Simulation summary

compound & symmetry & system & theory & remark & result \\
\hline
MnCo6As4 & P-6m2 & - & r²SCAN & - & net magnetic moment 0.7 μB/atom \\
tetragonal AlNi12Sb3 & No. 123 & - & GGA-PBEsol & - & lowest optical phonon at the zone centre (negative if imaginary) 71.92 cm⁻¹ \\
tetragonal K2SnTe5 & No. 140 & - & r2SCAN+rVV10 & - & computed band gap 0.8 eV \\
NiSi2 & Fm-3m & Pb substituting for Ni, 1 in 16 & BEEF-vdW & - & substitution energy 5.9 eV \\
rhombohedral AuCa2Co3 & No. 166 & - & MACE-MPA-0 (machine-learned potential) & - & bulk modulus 80 GPa \\
monoclinic C4H6O6 (2,3-dihydroxysuccinic acid) & No. 4 & - & r2SCAN+rVV10 & - & gap slope with pressure -66.4 meV/GPa; computed gap slope with log volume 1.29 eV; computed least direct gap slope with log volume 1.20 eV; hydrostatic bulk modulus 19.4 GPa \\
tetragonal IrO6Sc2 & No. 136 & - & HSE & - & electronic permittivity 6.55; refractive index 2.56; birefringence 0.008; reflectance below the gap 0.192; electronic polarisability 16.3 Å³ per formula unit \\
tetragonal Ag3Sn4Sr2Zn & No. 115 & - & r²SCAN & - & mean Bader basin volume (Sr) 20.8 Å³; mean Bader basin volume (Ag) 24.9 Å³; mean Bader basin volume (Zn) 19.3 Å³; mean Bader basin volume (Sn) 29.0 Å³ \\
CsGdCrS3 & Cmcm & - & r2SCAN+rVV10 & - & electron mass (along c) 1.7 m_e; electron mass (along a) 1.9 m_e; electron mass (along b) 4.4 m_e \\
triclinic C26H32Cl2MnN4O2 & No. 2 & - & r2SCAN+rVV10 & - & effective density of valence states at 300 K 2e+20 per cm³; distance to the next valence band of its spin 0.26 eV; distance to the valence top of the other spin 0.93 eV \\
monoclinic I6K2Rb3Tl & No. 12 & - & r2SCAN+rVV10 & - & formation energy -1.5 eV/atom \\
rhombohedral Ag2Al7CaY2 & No. 166 & - & r²SCAN & - & resistivity times mean free path along worst axis 28.8 ×10⁻¹⁶ Ω m² \\
NiZnAs & P4/nmm & (001) surface, 22.1 Å film & r²SCAN & - & mean distance to the nearest neighbour 2.462 Å; distance between the film's outermost nuclei 19.78 Å; shortest distance between two atoms 2.437 Å \\
R3m InSe(0001) with a Pm-3m Cu3Au(111) overlayer & - & - & r2SCAN+rVV10 & this method failed a lab check: work of separation & work of separation 0.66 J/m² \\
RbPdPuS3 & P21/m & - & r2SCAN+rVV10 & - & net magnetic moment 0.7 μB/atom \\
rhombohedral As2Cu3Na3 & No. 166 & - & r2SCAN shifted to the HSE06 gap & - & refractive index at 589 nm (across c) 4.91; refractive index at 589 nm (along c) 3.52 \\
monoclinic PuRbS3Sn & No. 11 & - & r2SCAN+rVV10 & - & band centre from the valence band top (filled shells, Sn 5s) -6.48 eV; electrons per atom (filled shells, Sn 5p) 1.9; electrons per atom (filled shells, S 3p) 4.7; band centre from the valence band top (filled shells, S 3p) -3.04 eV \\
tetragonal AuBi2La & No. 129 & - & r2SCAN+rVV10 & - & nearest neighbours (Au–Bi) 2.96 Å; nearest neighbours (Bi–Bi) 3.30 Å; nearest neighbours (La–Au) 3.35 Å \\
rhombohedral ErNaSe2 & No. 166 & - & r²SCAN & - & mean on site force constant (Na) 29 N/m; mean on site force constant (Er) 123 N/m; mean on site force constant (Se) 94 N/m \\
rhombohedral O6Pb2SnTi & No. 160 & - & SevenNet-l3i5 (machine-learned potential) & without LO-TO splitting & highest zone-center phonon frequency 736 cm-1 \\
LaPd5Si2 & Immm & (011) surface, ending in half a plane of La over Pd & r²SCAN & - & work function 3.4 eV \\
monoclinic Cs3SbS4·H2O & No. 14 & - & r2SCAN+rVV10 & - & mean electron effective mass 1.10 m_e \\
rhombohedral BiLuO2 & No. 166 & at 300 K & r²SCAN & - & median free path (heat carriers) 16 nm; median speed (heat carriers) 2.2 km/s; median lifetime (heat carriers) 8.1 ps \\
tetragonal GeIn2S & No. 122 & - & HSE06 + SOC & - & undoped Seebeck coefficient (600 K) -455 μV/K; undoped Seebeck coefficient (900 K) -286 μV/K \\